MACE-MPA-0 (machine-learned potential) run on monoclinic Nb₂La₅O₁₂ [#12] finished: cell volume V = 597.8 Å³, number of atoms in the cell = 38
r2SCAN run on monoclinic Ir₂RhCo [#12] finished: volume of the unit cell (8 atoms) = 107.4 Å³, volume per atom = 13.42 Å³